Within PBEsol, Ag2CdSiS4 (Pmn21) is found to have a cell volume V (16 atoms) of 344.4 Å³.
orthorhombic calcium tin selenide CaSn4Se6 (Cmm2, no. 35) was studied in PBEsol, where its unit cell volume equals 589.0 Å³ and its number of atoms in the cell equals 22.
monoclinic gallium indium arsenide GaIn4As5 (Cm, no. 8) was studied in HSE06, where its cell volume V equals 546.1 Å³, its number of formula units Z equals 2 and its volume per atom equals 27.31 Å³.
Within MACE-MPA-0 (machine-learned potential), tetragonal In-Co-Cu-Sn compound InCoCu2Sn8 (I4/mmm, no. 139) is found to have a unit cell volume (24 atoms) of 582.5 Å³.